First-principles data

r2SCAN meta-GGA run on rhombohedral Ir (R-3m, #166) finished: σ_abs/V for a small spherical nanoparticle in water at λ = 400–700 nm = 7.3 μm²/μm³, σ_abs/V for a small spherical nanoparticle in water at λ = 700–1350 nm = 2.2 μm²/μm³
r²SCAN+rVV10 run on cubic NaBr(100) deposited on orthorhombic KAuO2(010) finished: work per unit area to separate the interface into two free surfaces = 0.172 J m-2, minimum distance across the interface d_min = 3.41 Å, interface dipole = 0.309 eV
r²SCAN+U run on monoclinic HfMnO4 (P2/c, #13), at T = 300 K finished: frequency at 50% cumulative lattice thermal conductivity = 90 cm^-1, frequency at 90% cumulative lattice thermal conductivity = 366 cm^-1
r2SCAN meta-GGA run on Ca4AuSn3 (Pmm2) finished: real permittivity ε′ at 633 nm = 3.5, imaginary part of the dielectric function at 633 nm = 13
GGA-PBEsol run on orthorhombic I4RbTl3 (Cmmm, #65) (remark: without LO-TO splitting) finished: maximum zone-center phonon frequency (no LO-TO splitting) = 86 cm^-1
r²SCAN+SOC run on La2TeO6 (P212121), electrons finished: Seebeck coefficient at 300 K and a carrier concentration of 1e+18 cm⁻³ = -447 μV/K, Seebeck coefficient at 300 K and a carrier concentration of 1e+19 cm⁻³ = -254 μV/K, Seebeck coefficient at 300 K and a carrier concentration of 1e+20 cm⁻³ = -94 μV/K, Seebeck coefficient at 300 K and a carrier concentration of 1e+21 cm⁻³ = -13 μV/K
GGA-PBEsol run on MnP-type NiSi (Pnma), (001) surface, 5.5 Å film finished: density of states N(E) averaged over approximately EF ± 0.2 eV = 0.590 states/eV per atom
r²SCAN+rVV10 run on beta-GeSe2 (P21/c) finished: elastic stiffness C11 = 45.2 GPa, elastic stiffness C12 = 6.3 GPa, elastic stiffness C13 = 3.7 GPa, elastic stiffness C22 = 48.8 GPa, elastic stiffness C23 = 5.4 GPa, elastic stiffness C33 = 17.3 GPa
r2SCAN meta-GGA run on orthorhombic Ba4GaO8Sb (Cmmm, #65) finished: 5p-projected electron count per Ba site in the occupied bands = 5.9, barycentre of the filled part of the Ba 5p band referenced to the valence band edge Ev = -10.62 eV, 4s-projected electron count per Ga site in the occupied bands = 0.6, barycentre of the filled part of the Ga 4s band referenced to the valence band edge Ev = -5.39 eV, 4p-projected electron count per Ga site in the occupied bands = 0.8, barycentre of the filled part of the Ga 4p band referenced to the valence band edge Ev = -3.41 eV
PBEsol+DMFT at 600 K with a fixed double counting run on rhombohedral NiTa (R-3m, #166) finished: minimum of the magnetic-ion character at the VBM and at the CBM (DMFT, 0 if gapless or if the gap is set by a wide band) = 0.00 %
r²SCAN with HSE06 band edges run on monoclinic ClHg2P3 (C2/c, #15), substitutional O on the Cl site, at the chemical potential limit most favorable to the defect finished: defect formation energy at mid-gap = 0.98 eV
DFT-LDA run on cubic CoSbZn (F-43m, #216) finished: density of states N(E) averaged over approximately EF ± 0.2 eV = 0.678 states/eV per atom, Fermi-surface average of vF = 5.780 10⁵ m/s
TPSS run on orthorhombic Mg3S2Te (Cmc2_1, #36) finished: effective mass of electrons = 0.23 m_0
r²SCAN+rVV10 run on monoclinic LaScTe3Y (P2_1/m, #11) finished: 5d-projected electron count per La site in the occupied bands = 2.1, 4f-projected electron count per La site in the occupied bands = 0.2, DOS-weighted average of E − EF over occupied La 4f states = -2.16 eV, 4d-projected electron count per Y site in the occupied bands = 2.1, 3d-projected electron count per Sc site in the occupied bands = 2.0, DOS-weighted average of E − EF over occupied Sc 3d states = -1.55 eV
r²SCAN+rVV10 run on rhombohedral Br2CY2 (R-3m, #166) finished: electric field gradient (EFG) Vzz at yttrium nuclei = 0.67 ×10²¹ V/m², EFG asymmetry (Y) = 0.00, electric field gradient (EFG) Vzz at carbon nuclei = 0.186 ×10²¹ V/m², EFG asymmetry (C) = 0.00, electric field gradient (EFG) Vzz at bromine nuclei = 4.41 ×10²¹ V/m², EFG asymmetry (Br) = 0.00
r2SCAN meta-GGA run on rhombohedral BaLaNO (R3m, #160) finished: minimum optical phonon frequency ω_min at the Γ point (imaginary modes negative) = 56.99 cm^-1
r²SCAN+rVV10 run on amorphous In19Sn11Se70 (remark: a learned potential made the glass) finished: density (d) = 5.175 g/cc, elastic modulus = 25.044 GPa, average coordination number Z = 3.159, bond length (mean) = 2.636 Å, energy of formation from the elements = -0.340 eV/atom
r2SCAN meta-GGA run on orthorhombic BaBiClO2 (Cmcm, #63), (010) slab, terminated by Cl over Ba finished: direction-averaged surface stress (tensile positive) = -0.3 N/m
Boltzmann equation in r²SCAN run on monoclinic O8W2Zr (C2/c, #15) finished: wave-like tunneling fraction of the lattice thermal conductivity at 300 K from the Boltzmann transport equation with r2SCAN = 22.48 %, κph anisotropy ratio (max/min, 300 K, r2SCAN-BTE) = 1.45, r2SCAN BTE phonon thermal conductivity κph in the direction of poorest heat conduction at 300 K = 1.71 W/(m K), mean phonon Γ/ω at 300 K (r2SCAN BTE) = 2.79 %, isotropic average of the lattice thermal conductivity at 300 K at the r2SCAN level = 2.15 W/(m K); vs experiment: O8W2Zr (P213): thermal conductivity = 0.8 W/(m K) (298 K)
r2SCAN meta-GGA run on rhombohedral Co2Pd3 (R-3m, #166) finished: interband ε2 at 0.5 eV = 87, interband ε2 at 0.75 eV = 71, interband ε2 at 1 eV = 54, interband ε2 at 1.25 eV = 40, interband ε2 at 1.5 eV = 31, interband ε2 at 2 eV = 20
HSE06 hybrid DFT run on tetragonal AgGaZr2 (P4/mmm, #123) finished: minimum optical phonon frequency ω_min at the Γ point (imaginary modes negative) = 102.8 cm^-1
r²SCAN with HSE06 band edges run on GeSiO4 (P3121), O vacancy, site 6c at 0.11 0.7 0.28 (remark: further charges may be stable) finished: full width at half maximum of the emission band at 300 K for electron capture at charge +2 = 0.91 eV
r2SCAN meta-GGA run on orthorhombic Fe6Ge6Y (Cmcm, #63) finished: elastic stiffness C44 = 83.0 GPa, elastic stiffness C55 = 66.0 GPa, elastic stiffness C66 = 65.0 GPa
r²SCAN+SOC run on tetragonal Ni6SnTe2 (I4mm, #107), (100) slab, 5.6 Å thick film finished: density of states N(E) averaged over approximately EF ± 0.2 eV = 0.817 states/eV per atom
HSE06 hybrid DFT run on tetragonal Ba3O6Y2 (I4/mmm, #139), substitutional N on the O site, 4e site (0, 0, 0.3) finished: (3+/2+) thermodynamic transition level above the valence band edge = 0.97 eV, (3+/2+) thermodynamic transition level below the conduction band edge = 3.01 eV, (2+/+) thermodynamic transition level above the valence band edge = 1.63 eV, (2+/+) thermodynamic transition level below the conduction band edge = 2.36 eV, (+/0) thermodynamic transition level above the valence band edge = 1.70 eV, donor ionization energy (+/0) = 2.29 eV
r2SCAN meta-GGA run on Al2O3, Hf migration by the vacancy mechanism, corundum, on Al's site, paired with a vacancy of Al, charge -2 (remark: this method missed its lab check) finished: hopping barrier within the (0 0 1) plane = 2.53 eV
HSE06+SOC run on monoclinic MgO6V2 (C2/c, #15), electron carriers (remark: The electrons are so heavy that they may hop rather than move in bands, which the calculation assumes) finished: Seebeck coefficient at 300 K and a carrier concentration of 1e+18 cm⁻³ = -765 μV/K, Seebeck coefficient at 300 K and a carrier concentration of 1e+19 cm⁻³ = -567 μV/K, Seebeck coefficient at 300 K and a carrier concentration of 1e+20 cm⁻³ = -369 μV/K, Seebeck coefficient at 300 K and a carrier concentration of 1e+21 cm⁻³ = -177 μV/K
r2SCAN meta-GGA run on SrCd2As2 (P-3m1) finished: G_VRH = 31.86 GPa, E_VRH = 79.70 GPa, elastic modulus C11 = 105.9 GPa, elastic modulus C12 = 33.79 GPa, elastic modulus C13 = 28.90 GPa
r²SCAN+rVV10 with HSE06 band edges run on PbFCl-type LaSF(001) deposited on cubic Si(110), fit 2 finished: hole barrier from LaSF into Si = -2.15 eV, electron barrier from Si into LaSF = -0.913 eV
r²SCAN+SOC run on monoclinic Ag2NiPd8 (C2/m, #12) finished: Ni orbital magnetic moment (spin quantization axis along b) = 0.074 μ_B
r2SCAN meta-GGA run on monoclinic B3Li5Na4O9 (C2/c, #15) finished: Na phonon band center = 186 cm^-1, Li phonon band center = 450 cm^-1, B phonon band center = 899 cm^-1, O phonon band center = 460 cm^-1
r2SCAN meta-GGA run on monoclinic Ag2AsMg2O6 (C2/m, #12) finished: 4d-projected electron count per Ag site in the occupied bands = 9.6, DOS-weighted average of E − EF over occupied Ag 4d states = -2.98 eV, 4s-projected electron count per As site in the occupied bands = 0.6, DOS-weighted average of E − EF over occupied As 4s states = -9.42 eV, 4p-projected electron count per As site in the occupied bands = 1.1, DOS-weighted average of E − EF over occupied As 4p states = -5.72 eV